According to r2SCAN, In2AlP3 in C2/m (+1.5% biaxial strain in the (001) plane) has a maximum first-shell bond length around phosphorus of 2.811 angstrom and a strain perpendicular to the (001) plane of -1.687 %.